Computed values

In2Te3 (Cc)
functional: r²SCAN+rVV10 and r²SCAN
remark: signs depend on the cell's orientation
piezoelectric stress constant (e<sub>31</sub>): 0.20 C/m2
piezoelectric stress constant (e<sub>32</sub>): 0.12 C/m2
piezoelectric stress constant (e<sub>33</sub>): -0.02 C/m2
piezoelectric stress constant (e<sub>35</sub>): -0.07 C/m2